Calculated properties

1. Ge2SbAuTe5 (P3m1): GGA-PBE cell volume V 251.4 Å³, number of formula units Z 1, volume per atom 27.93 Å³
2. AgCuTlCsBr3Cl (P1): r²SCAN conventional cell volume 277.9 Å³, number of atoms in the cell 8
3. CSi5 (Imm2): MACE-MPA-0 (machine-learned potential) (remark: doubtful: it relaxed to a cell whose proportions differ from the given one's by over 8%) cell volume (12 atoms) 195.8 Å³
4. CuHfSc2 (P4/mmm): MACE-MPA-0 (machine-learned potential) volume of the conventional unit cell (Z = 1) 79.84 Å³
5. ScSiSe3 (R-3): r2SCAN+rVV10 conventional cell volume (hexagonal axes, 30 atoms) 729.3 Å³
6. SnHfSi2O8 (Pm): r²SCAN unit cell volume (Z = 1) 119.6 Å³
7. ZrTi2C3 (P-3m1): r²SCAN unit cell volume 66.78 Å³, number of atoms in the cell 6, volume per atom 11.13 Å³
8. Al (Im-3m): r²SCAN volume of the unit cell (2 atoms) 32.29 Å³
9. PbHg3S4 (P-43m): PET-OMAD-S (machine-learned potential) unit cell volume (Z = 1) 219.6 Å³
10. sellaite (MgF2): r²SCAN cell volume (6 atoms) 65.10 Å³
11. AuNaSe (I4/m): r²SCAN unit cell volume 711.4 Å³, number of formula units Z 8, volume per atom 29.64 Å³
12. AgLa2C (R-3m): GGA-PBEsol unit cell volume (hexagonal axes, 12 atoms) 283.2 Å³, volume per atom 23.60 Å³
13. SnCs (Cmcm): GGA-PBEsol cell volume 380.5 Å³, number of formula units Z 4
14. Hg3TeI (C2/m): rev-vdW-DF2 unit cell volume (Z = 4) 679.8 Å³
15. TaNaN2 (R-3m): PET-OMat-S+D3(BJ) (machine-learned potential) cell volume V (hexagonal axes, Z = 3) 141.1 Å³, volume per atom 11.76 Å³
16. Nb2Ti3ZrSc2C8 (C2/m): GGA-PBEsol volume of the unit cell 353.0 Å³, number of formula units Z 2
17. WNi2O5 (P-1): r2SCAN+U volume of the unit cell 672.6 Å³, number of atoms in the cell 64
18. Cu2K2TeO6 (C2/m): r²SCAN unit cell volume (22 atoms) 314.8 Å³
19. rock salt-derived NbMg2N3 (C2/m): HSE cell volume V (24 atoms) 247.7 Å³, volume per atom 10.32 Å³
20. GeSi4C5 (I-4m2): PET-OMat-S (machine-learned potential) volume of the unit cell 216.0 Å³, number of formula units Z 2
21. VLa31 (P4/mmm): r²SCAN unit cell volume 1186 Å³, number of atoms in the cell 32, volume per atom 37.05 Å³
22. SiC (R-3m): PET-OMAD-S (machine-learned potential) unit cell volume (hexagonal axes, 12 atoms) 130.4 Å³, volume per atom 10.86 Å³
23. Dy2NdK3O6 (C2/m): r²SCAN unit-cell volume 397.7 Å³, number of formula units Z 2
24. CuAg (I41/amd): SevenNet-l3i5 (machine-learned potential) volume of the unit cell 120.0 Å³, number of formula units Z 4, volume per atom 15.00 Å³
25. BaAuI6 (P-1): r2SCAN+rVV10 unit cell volume 323.4 Å³, number of atoms in the cell 8
26. MoTaV2O8 (Cmmm): GGA-PBE unit-cell volume (Z = 2) 263.5 Å³
27. TaAsBr (P-6m2): LDA unit cell volume (Z = 2) 120.0 Å³
28. TaW7 (P4/mmm): PET-MAD-S 1.6 (machine-learned potential) cell volume 129.3 Å³, number of formula units Z 1
29. AlGaN2 (P-6m2): PET-OMat-S (machine-learned potential) volume of the unit cell 42.98 Å³, number of formula units Z 1
30. PtLaSi (I41md): r²SCAN unit cell volume 266.6 Å³, number of atoms in the cell 12
31. Al3Co3Ru3Zr2Hf (Imm2): HISS conventional cell volume 340.8 Å³, number of atoms in the cell 24
32. SrIrRu (Imma): GGA-PBEsol volume of the unit cell 222.1 Å³, number of formula units Z 4, volume per atom 18.51 Å³